Compound; Symmetry; Theory; Result
Al1 N1 Ni1 Sc1; P4/nmm; DFT-r2SCAN; "shear modulus 60.4 GPa; tensile modulus 160 GPa; ν 0.33; theoretical density 4.69 g/cc; B 152 GPa; A^U 0.68"
Ca1 Ni2 O4; P2/c; r2SCAN+U; "shear modulus 58.4 GPa; tensile modulus 154 GPa; ν 0.32; theoretical density 4.71 g/cc; B 138 GPa; A^U 1.3"
Ir1 Mg1 Zn2; I4/mmm; DFT-r2SCAN; "shear modulus 53.7 GPa; tensile modulus 143 GPa; ν 0.33; theoretical density 10.1 g/cc; B 137 GPa; A^U 2.2"
Ti4Ni2P3; Amm2; DFT-PBEsol; "shear modulus 111 GPa; tensile modulus 280 GPa"
WRh6Sb; P4/mmm; DFT-r2SCAN; "shear modulus 133 GPa; tensile modulus 340 GPa; ν 0.28; theoretical density 13.1 g/cc; B 254 GPa; A^U 0.15"
Hg1 Y1; Pm-3m; DFT-r2SCAN; "shear modulus 31 GPa; tensile modulus 81 GPa"
Ge1 Te3 Y4; R-3m; DFT-r2SCAN; "shear modulus 37 GPa; tensile modulus 93 GPa"
As1 C2 Pa3; P6_3/mmc; DFT-r2SCAN; "shear modulus 68 GPa; tensile modulus 179 GPa"